Calculated properties

## CoLi3F5 (space group P2_1/c)
r²SCAN+U results
unit-cell volume: 339.8 Å³
number of atoms in the cell: 36
volume per atom: 9.440 Å³

## Li2RbCsSe2 (space group P4mm)
DFT-PBEsol results
unit cell volume (6 atoms): 161.8 Å³
volume per atom: 26.97 Å³

## face-centered cubic platinum
GFN1-xTB (tight binding) results
conventional cell volume: 69.13 Å³
number of atoms in the cell: 4

## ScAgTe2 (space group I-42d)
r²SCAN+rVV10 results
unit-cell volume (16 atoms): 536.6 Å³
volume per atom: 33.54 Å³

## PbSnO3 (lead metastannate) (space group C2/m)
rVV10 results
cell volume V (Z = 4): 320.5 Å³
volume per atom: 16.02 Å³

## AgNi3N (space group Pm-3m)
DFT (r2SCAN) results
volume of the conventional unit cell: 54.55 Å³
number of formula units Z: 1

## SnBaCl4 (space group P4/mmm)
DFT-PBEsol results
cell volume V: 173.6 Å³
number of formula units Z: 1

## HfZrZnN (space group Cmcm)
DFT (r2SCAN) results
unit-cell volume: 244.8 Å³
number of atoms in the cell: 16